{"formula": "AlGaN2", "sg": "P3m1", "xc": "WC", "remark": "doubtful: it includes the strain energy of another functional's geometry", "formation energy per atom [eV atom⁻¹]": -1.19}
{"formula": "Ca3Pt", "sg": "Cmcm", "xc": "r2SCAN+rVV10", "formation energy per atom [eV atom⁻¹]": -0.60}
{"formula": "Mg4Si", "sg": "P4/nmm", "xc": "r2SCAN", "formation energy per atom [eV atom⁻¹]": -0.04}
{"formula": "ScGa0.767Si0.233", "sg": "Cmcm", "case": "random-alloy phase", "xc": "r2SCAN", "formation energy per atom [eV atom⁻¹]": -0.73}
{"formula": "monoclinic K2MnZr2Te6", "sg": "C2/m", "xc": "r2SCAN+rVV10", "formation energy per atom [eV atom⁻¹]": -1.04}
{"formula": "rhombohedral Gd2UHfO8", "sg": "R-3m", "xc": "r2SCAN", "formation energy per atom [eV atom⁻¹]": -3.64}
{"formula": "trigonal Tl2Bi2Se5", "sg": "P-3m1", "xc": "rev-vdW-DF2", "formation energy per atom [eV atom⁻¹]": -0.32}
{"formula": "trigonal Sr9Sn3O2", "sg": "P-3m1", "xc": "r2SCAN", "formation energy per atom [eV atom⁻¹]": -1.32}
{"formula": "orthorhombic Hf2SnGeO8", "sg": "Cmm2", "xc": "PBEsol", "formation energy per atom [eV atom⁻¹]": -2.56}
{"formula": "triclinic La4Ti3O12", "sg": "P-1", "xc": "r2SCAN", "formation energy per atom [eV atom⁻¹]": -3.56}
{"formula": "CuAu3Ga2Al2Te8", "sg": "P-4", "xc": "HSE06", "formation energy per atom [eV atom⁻¹]": -0.39}
{"formula": "Na2BeO2", "sg": "P21/c", "xc": "r2SCAN", "formation energy per atom [eV atom⁻¹]": -2.08}
{"formula": "monoclinic gallium antimonate", "sg": "P2/c", "xc": "r2SCAN", "formation energy per atom [eV atom⁻¹]": -1.78}
{"formula": "α-bismuth niobate", "xc": "r2SCAN", "formation energy per atom [eV atom⁻¹]": -2.30}
{"formula": "Mg6S2Te3Se", "sg": "Cm", "xc": "HSE06", "formation energy per atom [eV atom⁻¹]": -1.23}
{"formula": "orthorhombic manganese disulfide", "sg": "Fmm2", "xc": "r2SCAN-L", "remark": "doubtful: it includes the strain energy of another functional's geometry", "formation energy per atom [eV atom⁻¹]": -0.55, "experiment": "MnS2 (Pa-3): formation enthalpy -224 kJ/mol (298 K)"}